DFT results

According to PET-OMAD-S (machine-learned potential), Sc₂AlGaO₆ [R3, #146] has a cell volume (hexagonal axes, 30 atoms) of 305.6 Å³ and a volume per atom of 10.19 Å³.
According to RPBE, BaSnHfTiO₆ [F4̄3m, #216] has a volume of the conventional unit cell (Z = 4) of 556.0 Å³.
At the GGA-PBE level, KH₃F₄ [R3̄c, #167] shows a volume of the conventional unit cell (hexagonal axes) of 642.2 Å³ and a number of atoms in the cell of 48.
According to r2SCAN+D4, HBO₂ [Cc, #9] has a volume of the conventional unit cell of 110.7 Å³ and a number of atoms in the cell of 16.
According to rev-vdW-DF2, SnGeO2 [Cmc21] has a unit cell volume of 263.9 Å³, a number of atoms in the cell of 16 and a volume per atom of 16.50 Å³.
At the GGA-PBEsol level, Ag2HgPbS2TeSe [P1] shows a unit cell volume of 219.8 Å³ and a number of formula units Z of 1.
According to r²SCAN, AuIn₂Sb₂ [Aea2, #41] has a unit cell volume of 508.9 Å³ and a number of formula units Z of 4.
According to r2SCANh, Mg₄Hg₄Si₈P₁₅N [P1, #1] has a unit cell volume of 648.0 Å³ and a number of atoms in the cell of 32.